First-principles data

When Y2O2Te (space group I4/mmm, No. 139) is calculated with GGA-PBEsol, the S(298.15 K) is 137.85 J/(mol K).
We ran GGA-PBEsol on wurtzite CdSe (space group P63mc, No. 186) and found that its S(298.15 K) is 86.56 J/(mol K). Experimentally, CdSe (P63mc) has a standard entropy of 80.3 J/(mol K) (298 K).
When MgB (space group R-3m, No. 166) is calculated with PET-OMAD-S (machine-learned potential), the S(298.15 K) is 29.08 J/(mol K).
We ran r²SCAN on Ti2S (space group P63/mmc) and found that its S(298.15 K) is 69.48 J/(mol K).
When ordered Ga0.5Al0.5N (space group P3m1, No. 156) is calculated with PET-OMAD-S (machine-learned potential), the S(298.15 K) is 27.64 J/(mol K).
When NbTiC2 (space group P-6m2, No. 187) is calculated with PET-OMAD-S (machine-learned potential), the S(298.15 K) is 60.56 J/(mol K).
When ordered W0.5Mo0.5Rh (space group P4/mmm, No. 123) is calculated with r²SCAN, the S(298.15 K) is 65.40 J/(mol K).
When CaBa2Se3 (space group P-3m1, No. 164) is calculated with r²SCAN, the S(298.15 K) is 254.04 J/(mol K).
We ran r²SCAN on InAu2 (space group I4/mmm, No. 139) and found that its S(298.15 K) is 157.62 J/(mol K).
We ran PET-OMAD-S (machine-learned potential) on SrBa2S3 (space group P-3m1, No. 164) and found that its S(298.15 K) is 231.24 J/(mol K).
We ran r²SCAN on Ca2BaSb2 (space group P-3m1, No. 164) and found that its S(298.15 K) is 213.30 J/(mol K).
When RhIr (space group P-6m2, No. 187) is calculated with PET-OMAD-S (machine-learned potential), the S(298.15 K) is 65.88 J/(mol K).
We ran PET-OMAD-S (machine-learned potential) on InCaN (space group P4/nmm, No. 129) and found that its S(298.15 K) is 87.27 J/(mol K).
We ran r²SCAN on trigonal BaSi2 (at 1 GPa) and found that its S(298.15 K) is 93.63 J/(mol K).
We ran PET-OMAD-S (machine-learned potential) on RuMoNb2 (space group P4/mmm, No. 123) and found that its S(298.15 K) is 121.48 J/(mol K).
We ran GGA-PBEsol on MoNi2 (space group P6/mmm) and found that its S(298.15 K) is 85.47 J/(mol K).